DFT results

| compound | symmetry | theory | shortest Sn–Br bond length [Å] | shortest Li–Br bond length [Å] | shortest K–Br bond length [Å] |
|---|---|---|---|---|---|
| KLiSnBr6 | P-31c, #163 | r2SCAN+rVV10 | 2.63 | 2.71 | 3.21 |